| Crystal | Space group | Method | Computed least direct gap [eV] |
|---|---|---|---|
| potassium pentazolate | Cmcm | DFT (r2SCAN) | 5.95 |
| LaAuO$_3$ | Pbcm | hybrid DFT (HSE06) | 3.51 |